CaY3Rh8 in R3m, No. 160
functional: r²SCAN
energy above the hull (EAH): 0.0 meV per atom
E_coh: 5.54 eV/atom
N(EF): 0.53 per eV per atom
bare electronic specific heat coefficient γ: 14.9 mJ/(mol K²)
density: 8.90 g cm⁻³

La4RhPt in P2_1/m, No. 11
functional: r²SCAN
energy above the hull (EAH): 38 meV per atom
E_coh: 5.20 eV/atom
N(EF): 1.00 per eV per atom
bare electronic specific heat coefficient γ: 14.16 mJ/(mol K²)
density: 7.94 g cm⁻³
spin-orbit-corrected formation energy per atom: -0.720 eV/atom